Within r2SCAN + spin-orbit coupling, Ba5Y8Zn4O21 (space group I4/m) is found to have a spin splitting of the valence band of 0.00 meV, a spin-splitting coefficient α<sub>VB</sub> of 0.00 eV Å, a spin-orbit-induced spin splitting in the conduction band of 0.00 meV and a k-linear conduction-band spin-splitting coefficient of 0.00 eV Å.
Within r2SCAN + spin-orbit coupling, ordered Bi<sub>2</sub>Se<sub>1.5</sub>S<sub>1.5</sub> (space group Pmc2<sub>1</sub>) is found to have a spin splitting of the valence band of 19 meV and a spin-orbit-induced spin splitting in the conduction band of 27 meV.
Within r2SCAN + spin-orbit coupling, Ba<sub>9</sub>Sc<sub>2</sub>Si<sub>6</sub>O<sub>24</sub> (space group R-3) is found to have a spin splitting of the valence band of 0.00 meV, a spin-splitting coefficient α<sub>VB</sub> of 0.00 eV Å, a spin-orbit-induced spin splitting in the conduction band of 0.00 meV and a k-linear conduction-band spin-splitting coefficient of 0.00 eV Å.
Within r2SCAN + spin-orbit coupling, Cs<sub>3</sub>MgSn<sub>2</sub>Cl<sub>9</sub> (space group P-3m1) is found to have a spin splitting of the valence band of 0.00 meV, a spin-splitting coefficient α<sub>VB</sub> of 0.00 eV Å, a spin-orbit-induced spin splitting in the conduction band of 0.00 meV and a k-linear conduction-band spin-splitting coefficient of 0.00 eV Å.
Cs2KAu3As2 (space group R-3m) was studied in r2SCAN + spin-orbit coupling, where its spin splitting of the valence band equals 0.00 meV, its spin-splitting coefficient α<sub>VB</sub> equals 0.00 eV Å, its spin-orbit-induced spin splitting in the conduction band equals 0.00 meV and its k-linear conduction-band spin-splitting coefficient equals 0.00 eV Å.
Within r2SCAN + spin-orbit coupling, cesium alanate (space group Pnma) is found to have a spin splitting of the valence band of 0.00 meV, a spin-splitting coefficient α<sub>VB</sub> of 0.00 eV Å, a spin-orbit-induced spin splitting in the conduction band of 0.00 meV and a k-linear conduction-band spin-splitting coefficient of 0.00 eV Å.
Within r2SCAN + spin-orbit coupling, Cs(C<sub>2</sub>HO<sub>4</sub>)(C<sub>2</sub>H<sub>2</sub>O<sub>4</sub>)·2H<sub>2</sub>O (space group P-1) is found to have a spin splitting of the valence band of 0.00 meV, a spin-splitting coefficient α<sub>VB</sub> of 0.00 eV Å, a spin-orbit-induced spin splitting in the conduction band of 0.00 meV and a k-linear conduction-band spin-splitting coefficient of 0.00 eV Å.
BaSrPBr (space group R3m) was studied in r2SCAN + spin-orbit coupling, where its spin splitting of the valence band equals 0.00 meV and its spin-orbit-induced spin splitting in the conduction band equals 0.00 meV.
Within r2SCAN + spin-orbit coupling, Li5SbO4 (space group P21/m) is found to have a spin splitting of the valence band of 0.00 meV, a spin-splitting coefficient α<sub>VB</sub> of 0.00 eV Å, a spin-orbit-induced spin splitting in the conduction band of 0.00 meV and a k-linear conduction-band spin-splitting coefficient of 0.00 eV Å.
BaSnS<sub>2</sub> (space group Pmc2<sub>1</sub>) was studied in r2SCAN + spin-orbit coupling, where its spin splitting of the valence band equals 5 meV, its spin-splitting coefficient α<sub>VB</sub> equals 0.23 eV Å, its spin-orbit-induced spin splitting in the conduction band equals 17 meV and its k-linear conduction-band spin-splitting coefficient equals 0.51 eV Å.
rhombohedral Ba2AlNbS6 (barium aluminum niobium sulfide) (space group R-3m) was studied in r2SCAN + spin-orbit coupling, where its spin splitting of the valence band equals 0.00 meV, its spin-splitting coefficient α<sub>VB</sub> equals 0.00 eV Å, its spin-orbit-induced spin splitting in the conduction band equals 0.00 meV and its k-linear conduction-band spin-splitting coefficient equals 0.00 eV Å.
Within r2SCAN + spin-orbit coupling, CsRb2InP2 (space group Ibam) is found to have a spin splitting of the valence band of 0.00 meV, a spin-splitting coefficient α<sub>VB</sub> of 0.00 eV Å, a spin-orbit-induced spin splitting in the conduction band of 0.00 meV and a k-linear conduction-band spin-splitting coefficient of 0.00 eV Å.
Within r2SCAN + spin-orbit coupling, Li<sub>5</sub>GaS<sub>4</sub> (space group P2<sub>1</sub>/m) is found to have a spin splitting of the valence band of 0.00 meV, a spin-splitting coefficient α<sub>VB</sub> of 0.00 eV Å, a spin-orbit-induced spin splitting in the conduction band of 0.00 meV and a k-linear conduction-band spin-splitting coefficient of 0.00 eV Å.
RbScSnCl<sub>6</sub> (space group P312) was studied in r2SCAN + spin-orbit coupling, where its spin splitting of the valence band equals 21 meV and its spin-orbit-induced spin splitting in the conduction band equals 22 meV.
Within r2SCAN + spin-orbit coupling, AgS3Br (space group P-1) is found to have a spin splitting of the valence band of 0.00 meV, a spin-splitting coefficient α<sub>VB</sub> of 0.00 eV Å, a spin-orbit-induced spin splitting in the conduction band of 0.00 meV and a k-linear conduction-band spin-splitting coefficient of 0.00 eV Å.
thallium(III) phosphate (space group Cmcm) was studied in r2SCAN + spin-orbit coupling, where its spin splitting of the valence band equals 0.00 meV, its spin-splitting coefficient α<sub>VB</sub> equals 0.00 eV Å, its spin-orbit-induced spin splitting in the conduction band equals 0.00 meV and its k-linear conduction-band spin-splitting coefficient equals 0.00 eV Å.
Within r2SCAN + spin-orbit coupling, Sr<sub>2</sub>GeSe<sub>3</sub> (space group C2/c) is found to have a spin splitting of the valence band of 0.00 meV, a spin-splitting coefficient α<sub>VB</sub> of 0.00 eV Å, a spin-orbit-induced spin splitting in the conduction band of 0.00 meV and a k-linear conduction-band spin-splitting coefficient of 0.00 eV Å.
Ba<sub>2</sub>MgAs<sub>2</sub> (space group P2<sub>1</sub>/c) was studied in r2SCAN + spin-orbit coupling, where its spin splitting of the valence band equals 0.00 meV, its spin-splitting coefficient α<sub>VB</sub> equals 0.00 eV Å, its spin-orbit-induced spin splitting in the conduction band equals 0.00 meV and its k-linear conduction-band spin-splitting coefficient equals 0.00 eV Å.
PNF<sub>2</sub> (space group Cmc2<sub>1</sub>) was studied in r2SCAN + spin-orbit coupling, where its spin splitting of the valence band equals 0.00 meV and its spin-orbit-induced spin splitting in the conduction band equals 0.00 meV.
Within r2SCAN + spin-orbit coupling, CuC<sub>8</sub>H<sub>16</sub>S<sub>4</sub>I (space group I4) is found to have a spin splitting of the valence band of 6 meV and a spin-orbit-induced spin splitting in the conduction band of 2 meV.
La2AgP2O (space group C2/m) was studied in r2SCAN + spin-orbit coupling, where its spin splitting of the valence band equals 0.00 meV, its spin-splitting coefficient α<sub>VB</sub> equals 0.00 eV Å, its spin-orbit-induced spin splitting in the conduction band equals 0.00 meV and its k-linear conduction-band spin-splitting coefficient equals 0.00 eV Å.
Within r2SCAN + spin-orbit coupling, In<sub>2</sub>SiO<sub>5</sub> (space group Pnnm) is found to have a spin splitting of the valence band of 0.00 meV, a spin-splitting coefficient α<sub>VB</sub> of 0.00 eV Å, a spin-orbit-induced spin splitting in the conduction band of 0.00 meV and a k-linear conduction-band spin-splitting coefficient of 0.00 eV Å.
Na<sub>2</sub>RhF<sub>5</sub> (space group Cmcm) was studied in r2SCAN + spin-orbit coupling, where its spin splitting of the valence band equals 0.00 meV, its spin-splitting coefficient α<sub>VB</sub> equals 0.00 eV Å, its spin-orbit-induced spin splitting in the conduction band equals 0.00 meV and its k-linear conduction-band spin-splitting coefficient equals 0.00 eV Å.
CsCuZnS2 (space group Cmme) was studied in r2SCAN + spin-orbit coupling, where its spin splitting of the valence band equals 0.00 meV, its spin-splitting coefficient α<sub>VB</sub> equals 0.00 eV Å, its spin-orbit-induced spin splitting in the conduction band equals 0.00 meV and its k-linear conduction-band spin-splitting coefficient equals 0.00 eV Å.
C9H6S2 (space group P-1) was studied in r2SCAN + spin-orbit coupling, where its spin splitting of the valence band equals 0.00 meV, its spin-splitting coefficient α<sub>VB</sub> equals 0.00 eV Å, its spin-orbit-induced spin splitting in the conduction band equals 0.00 meV and its k-linear conduction-band spin-splitting coefficient equals 0.00 eV Å.
Within r2SCAN + spin-orbit coupling, K<sub>2</sub>VOF<sub>5</sub> (space group Cm) is found to have a spin splitting of the valence band of 3 meV and a spin-orbit-induced spin splitting in the conduction band of 1 meV.
Within r2SCAN + spin-orbit coupling, LaAuSn (space group F-43m) is found to have a spin splitting of the valence band of 0.00 meV and a spin-orbit-induced spin splitting in the conduction band of 0.00 meV.
Within r2SCAN + spin-orbit coupling, Sr<sub>2</sub>HfGeO<sub>6</sub> (space group P4/mmm) is found to have a spin splitting of the valence band of 0.00 meV, a spin-splitting coefficient α<sub>VB</sub> of 0.00 eV Å, a spin-orbit-induced spin splitting in the conduction band of 0.00 meV and a k-linear conduction-band spin-splitting coefficient of 0.00 eV Å.
Within r2SCAN + spin-orbit coupling, Ba<sub>4</sub>SnTe<sub>5</sub> (space group I4) is found to have a spin splitting of the valence band of 110 meV and a spin-orbit-induced spin splitting in the conduction band of 0.00 meV.
TlGaMo<sub>2</sub>O<sub>8</sub> (space group P-3m1) was studied in r2SCAN + spin-orbit coupling, where its spin splitting of the valence band equals 0.00 meV, its spin-splitting coefficient α<sub>VB</sub> equals 0.00 eV Å, its spin-orbit-induced spin splitting in the conduction band equals 0.00 meV and its k-linear conduction-band spin-splitting coefficient equals 0.00 eV Å.
TlCrO4Br (space group C2/m) was studied in r2SCAN + spin-orbit coupling, where its spin splitting of the valence band equals 0.00 meV, its spin-splitting coefficient α<sub>VB</sub> equals 0.00 eV Å, its spin-orbit-induced spin splitting in the conduction band equals 0.00 meV and its k-linear conduction-band spin-splitting coefficient equals 0.00 eV Å.
niobium(V) oxide (space group P1) was studied in r2SCAN + spin-orbit coupling, where its spin splitting of the valence band equals 0.00 meV and its spin-orbit-induced spin splitting in the conduction band equals 0.00 meV.